Calculations on stishovite (SiO2) (space group P42/mnm) with BKS (force field) yield a unit cell volume (Z = 2) of 45.75 Å³.

Calculations on Hf2Nb3C2N3 (space group C2/m) with PBEsol yield a unit cell volume (20 atoms) of 223.2 Å³ and a volume per atom of 11.16 Å³.

With HSE06, we obtain for cubic TlRhVLi (space group F4̄3m) a unit cell volume (Z = 4) of 238.9 Å³.

Calculations on orthorhombic SnMn₄Y₂Si₃ (space group Amm2) with PET-OMat-S (machine-learned potential) yield a unit cell volume of 337.3 Å³, a number of formula units Z of 2 and a volume per atom of 16.86 Å³.

With r2SCAN, we obtain for Ba3SrHf2Se4S4 (space group P1) a unit cell volume (14 atoms) of 451.1 Å³.

With r2SCAN, we obtain for PbSn2S3 (space group Immm) a unit cell volume (Z = 2) of 302.5 Å³.

Calculations on monoclinic gallium vanadate (GaVO₄) (space group P2/c) with r2SCAN+U yield a unit cell volume of 115.4 Å³, a number of atoms in the cell of 12 and a volume per atom of 9.620 Å³.

With r2SCAN, we obtain for monoclinic magnesium tetraphosphide (MgP₄) (space group P2₁/c) a unit cell volume (Z = 2) of 196.7 Å³.

With sX-LDA, we obtain for triclinic MgRbAsBr₃Cl₃ (space group P1) a unit cell volume (9 atoms) of 267.6 Å³ and a volume per atom of 29.73 Å³.

With AM05, we obtain for K2TeBr4 (space group I4/mmm) a unit cell volume (Z = 2) of 530.0 Å³.

With r2SCAN, we obtain for orthorhombic ZnSbSe (space group Pmn2₁) a unit cell volume (Z = 2) of 141.2 Å³.

Calculations on monoclinic Sn₃Cd₃Se₂Te₄ (space group C2/m) with HSE06 yield a unit cell volume (24 atoms) of 687.2 Å³.